DFT results

Compound & Space group & Functional & Result \\
\hline
zeta-V$_{4}$C$_{3}$ & - & MACE-MPA-0 (machine-learned potential) & unit-cell volume (hexagonal axes, Z = 3) 206.2 Å³; volume per atom 9.819 Å³ \\
delafossite CuGaO$_{2}$ & - & MACE-MPA-0 (machine-learned potential) & unit-cell volume (hexagonal axes, Z = 3) 137.8 Å³ \\
OsSe2 & P42/mnm & PW91 & unit-cell volume 125.6 Å³; number of formula units Z 2; volume per atom 20.94 Å³ \\
RuCu$_{2}$O$_{5}$ & I4mm, No. 107 & r²SCAN+D3(BJ) & unit-cell volume (16 atoms) 256.0 Å³ \\
Cs5HF4 & C2/m & PET-MAD-S 1.6 (machine-learned potential) & unit-cell volume 557.7 Å³; number of atoms in the cell 20 \\
MoNbS2Se2 & Amm2 & HSE06+D3(BJ) & unit-cell volume 221.7 Å³; number of atoms in the cell 12; volume per atom 18.47 Å³ \\
Hf$_{2}$TiTaO$_{8}$ & P2/m, No. 10 & PBE & unit-cell volume 145.4 Å³; number of atoms in the cell 12 \\
wurtzite MgSe & - & PBE & unit-cell volume 110.5 Å³; number of atoms in the cell 4; volume per atom 27.64 Å³ \\
Tl2In3Ga3Te14 & I-4 & r2SCAN & unit-cell volume 1511 Å³; number of atoms in the cell 44 \\
Ag$_{2}$ZnGeTe$_{4}$ & I$\bar{4}$2m, No. 121 & HSE12s & unit-cell volume 494.7 Å³; number of atoms in the cell 16; volume per atom 30.92 Å³ \\
In4GaAsPSb3 & Cm & PBE+D3 & unit-cell volume 622.9 Å³; number of formula units Z 2 \\
K$_{3}$PbMn$_{2}$F$_{9}$ & P$\bar{3}$m1, No. 164 & r²SCAN+U & unit-cell volume (Z = 1) 254.1 Å³; volume per atom 16.94 Å³ \\
SmMnCu$_{4}$In & Pnma, No. 62 & PBE & unit-cell volume 459.8 Å³; number of atoms in the cell 28 \\
Ag$_{2}$InGa & P4/mmm, No. 123 & HSE06 & unit-cell volume 76.91 Å³; number of formula units Z 1 \\
AgRhF$_{4}$ & Cmmm, No. 65 & r²SCAN+D3(BJ) & unit-cell volume 174.0 Å³; number of formula units Z 2; volume per atom 14.50 Å³ \\
SnHg2STe2 & P3m1 & r2SCAN & unit-cell volume (Z = 1) 196.5 Å³ \\
Er$_{2}$NiBi$_{2}$ & P$\bar{4}$m2, No. 115 & r2SCAN & unit-cell volume (Z = 1) 127.5 Å³ \\
Au4MnWO6 & P-1 & PBE+U & unit-cell volume (24 atoms) 406.8 Å³ \\
Ti3Si & Pmmn & r2SCAN & unit-cell volume (Z = 2) 123.5 Å³; volume per atom 15.44 Å³ \\
CrRu2MoN4 & P-3m1 & r2SCAN & unit-cell volume (8 atoms) 76.76 Å³ \\
InSe$_{2}$O$_{5}$F & C222$_{1}$, No. 20 & r2SCAN & unit-cell volume (72 atoms) 1063 Å³ \\
AgLaPt$_{2}$Al$_{2}$ & P$\bar{3}$m1, No. 164 & PBEsol & unit-cell volume 113.0 Å³; number of atoms in the cell 6 \\
Cs3Mo5RuSb3Se3 & Amm2 & r²SCAN+rVV10 & unit-cell volume 985.5 Å³; number of atoms in the cell 30; volume per atom 32.85 Å³ \\
NaGaIn2Cl6 & R-3 & HSE06 & unit-cell volume (hexagonal axes, 30 atoms) 802.0 Å³; volume per atom 26.73 Å³ \\